Simulation summary

Ca2O8Rh3 (space group #12) by r²SCAN + SOC -> magneto-crystalline anisotropy energy density K_MCA 3.43 MJ/m³, MCA energy 1.2 meV per magnetic atom
Zr2CrSi2 (space group C2/m) by r²SCAN + SOC -> magneto-crystalline anisotropy energy density K_MCA 0.19 MJ/m³, MCA energy 0.10 meV per magnetic atom
Co5Pd (space group C2/m) by r²SCAN + SOC -> magneto-crystalline anisotropy energy density K_MCA 0.59 MJ/m³, MCA energy 0.051 meV per magnetic atom, μ₀H_a 0.91 T, magnetic hardness parameter κ 0.53, upper limit of the energy product 521 kJ/m³, total spin magnetisation (μ₀M_spin) 1.62 T
SrMgVF6 (space group P-31c) by r²SCAN + SOC -> magneto-crystalline anisotropy energy density K_MCA 0.028 MJ/m³, MCA energy 0.023 meV per magnetic atom, total spin magnetisation (μ₀M_spin) 0.27 T
F9K3Mn2Zn (space group #164) by r²SCAN + SOC -> magneto-crystalline anisotropy energy density K_MCA -0.035 MJ/m³, MCA energy -0.023 meV per magnetic atom
CuMn2NiSb2 (space group #160) by r²SCAN + SOC -> magneto-crystalline anisotropy energy density K_MCA 0.19 MJ/m³, MCA energy 0.062 meV per magnetic atom, μ₀H_a 0.48 T, magnetic hardness parameter κ 0.50, upper limit of the energy product 189 kJ/m³, total spin magnetisation (μ₀M_spin) 0.98 T
CuF8Zn2 (space group #2) by r²SCAN + SOC -> magneto-crystalline anisotropy energy density K_MCA 0.061 MJ/m³, MCA energy 0.047 meV per magnetic atom
Fe5NbTi4 (space group #123) by r²SCAN + SOC -> magneto-crystalline anisotropy energy density K_MCA 0.073 MJ/m³, MCA energy 0.030 meV per magnetic atom
Mn3Se4Te2 (space group #156) by r²SCAN + SOC -> magneto-crystalline anisotropy energy density K_MCA 2.50 MJ/m³, MCA energy 1.1 meV per magnetic atom, μ₀H_a 12 T, magnetic hardness parameter κ 3.35, upper limit of the energy product 56 kJ/m³, total spin magnetisation (μ₀M_spin) 0.53 T
MnPt2Au (space group P4/mmm) by r²SCAN + SOC -> magneto-crystalline anisotropy energy density K_MCA 3.82 MJ/m³, MCA energy 1.5 meV per magnetic atom, μ₀H_a 11 T, magnetic hardness parameter κ 2.58, upper limit of the energy product 143 kJ/m³, total spin magnetisation (μ₀M_spin) 0.85 T
CaI6Mn2 (space group #162) by r²SCAN + SOC -> magneto-crystalline anisotropy energy density K_MCA -0.083 MJ/m³, MCA energy -0.084 meV per magnetic atom
Ti5Sb3 (space group P63/mcm) by r²SCAN + SOC -> magneto-crystalline anisotropy energy density K_MCA 0.14 MJ/m³, MCA energy 0.043 meV per magnetic atom, total spin magnetisation (μ₀M_spin) 0.12 T
FePd2 (space group I4/mmm) by r²SCAN + SOC -> magneto-crystalline anisotropy energy density K_MCA -1.28 MJ/m³, MCA energy -0.35 meV per magnetic atom, total spin magnetisation (μ₀M_spin) 1.08 T
LaScNi10 (space group Pmmm) by r²SCAN + SOC -> magneto-crystalline anisotropy energy density K_MCA 0.25 MJ/m³, μ₀H_a 2.3 T, magnetic hardness parameter κ 2.10, upper limit of the energy product 14 kJ/m³, total spin magnetisation (μ₀M_spin) 0.27 T
AgAs2MnO7 (space group #5) by r²SCAN + SOC -> magneto-crystalline anisotropy energy density K_MCA 0.085 MJ/m³, MCA energy 0.074 meV per magnetic atom
Ag2FePd5 (space group #139) by r²SCAN + SOC -> magneto-crystalline anisotropy energy density K_MCA -0.99 MJ/m³, MCA energy -0.76 meV per magnetic atom
Au4MnPd4 (space group #139) by r²SCAN + SOC -> magneto-crystalline anisotropy energy density K_MCA -0.55 MJ/m³, MCA energy -0.49 meV per magnetic atom, total spin magnetisation (μ₀M_spin) 0.38 T
MnRh3Zn3 (space group R-3m) by r²SCAN + SOC -> magneto-crystalline anisotropy energy density K_MCA 0.61 MJ/m³, MCA energy 0.40 meV per magnetic atom, μ₀H_a 3.2 T, magnetic hardness parameter κ 1.84, upper limit of the energy product 46 kJ/m³, total spin magnetisation (μ₀M_spin) 0.48 T
In3V2F9 (space group R-3c) by r²SCAN + SOC -> magneto-crystalline anisotropy energy density K_MCA -0.14 MJ/m³, MCA energy -0.11 meV per magnetic atom
PRu2V (space group #63) by r²SCAN + SOC -> magneto-crystalline anisotropy energy density K_MCA 0.64 MJ/m³, MCA energy 0.21 meV per magnetic atom
BrCl5Cs2Tc (space group #107) by r²SCAN + SOC -> magneto-crystalline anisotropy energy density K_MCA -0.26 MJ/m³, MCA energy -0.44 meV per magnetic atom
Mn3Ru (space group Immm) by r²SCAN + SOC -> magneto-crystalline anisotropy energy density K_MCA 0.70 MJ/m³, MCA energy 0.081 meV per magnetic atom
Ni9Sc2Zr (space group #166) by r²SCAN + SOC -> magneto-crystalline anisotropy energy density K_MCA -0.056 MJ/m³, MCA energy -0.0060 meV per magnetic atom, total spin magnetisation (μ₀M_spin) 0.10 T
Sr5Mn5O13 (space group P4/m) by r²SCAN + SOC -> magneto-crystalline anisotropy energy density K_MCA -0.68 MJ/m³, MCA energy -0.24 meV per magnetic atom